Experimentally, Ti2O3 (R-3c) has a bulk modulus of 207.6 GPa (adiabatic). r²SCAN+U gives Ti$_{2}$O$_{3}$ (space group C2/c, No. 15) an incompressibility of 181 GPa. DFT-r2SCAN gives Cu(SeO$_{2}$)$_{2}$(AsF$_{6}$)$_{2}$ (space group C2, No. 5) an incompressibility of 18 GPa.